Simulation summary

- rhombohedral CaBi₂Se₄ in R-3m, rhombohedral: AMSET without the carriers' screening of phonons (r2SCAN's bands fitted to HSE06's, with spin-orbit coupling) fraction of hole scattering due to polar phonons in the pure crystal at 600 K 97 %, ratio of the maximum p-type power factor along the best axis to the worst-axis power factor at the same carrier concentration (AMSET, 600 K) 69.2, p-type PF_max (AMSET, best axis, 600 K) 3.0 μW/(cm K²), AMSET electrical conductivity at 600 K for a hole concentration of 10¹⁹ cm⁻³ 41 S/cm, μh (p = 10¹⁹ cm⁻³, 600 K, AMSET) 25 cm2/V·s
- orthorhombic Sr₃ThSe₇ in Imm2, orthorhombic: AMSET without the carriers' screening of phonons (r2SCAN's bands fitted to HSE06's, with spin-orbit coupling) fraction of hole scattering due to polar phonons in the pure crystal at 600 K 97 %, ratio of the maximum p-type power factor along the best axis to the worst-axis power factor at the same carrier concentration (AMSET, 600 K) 15.9, p-type PF_max (AMSET, best axis, 600 K) 4.3 μW/(cm K²), AMSET electrical conductivity at 600 K for a hole concentration of 10¹⁹ cm⁻³ 3 S/cm, μh (p = 10¹⁹ cm⁻³, 600 K, AMSET) 2 cm2/V·s